Crystal; Space group; Method; Compression modulus [GPa]
LiCuS; F-43m, no. 216; GGA-PBEsol; 77
Y3Ir7Ga2; R-3m; r2SCAN meta-GGA; 207
Na2NbVS4; P-6m2, no. 187; r2SCAN meta-GGA; 82
LiSrAl3N4; P-1, no. 2; r2SCAN meta-GGA; 139
MnB; Cmcm; r2SCAN meta-GGA; 252
Nb4HgAlC2; P-6m2, no. 187; PET-OMat-S (machine-learned potential); 157
Ag6Mo2O7ClF3; P3m1, no. 156; r2SCAN meta-GGA; 70
Ca2CoNi3Ge4; P-4m2, no. 115; r2SCAN meta-GGA; 104
SmCoB5O10; P21/c; r²SCAN+U; 165
BaAuInGe2; I4mm, no. 107; r2SCAN meta-GGA; 63
Sc4Ru3Al; R-3m, no. 166; r2SCAN meta-GGA; 133
Ca3Mg2In9; Immm, no. 71; r2SCAN meta-GGA; 44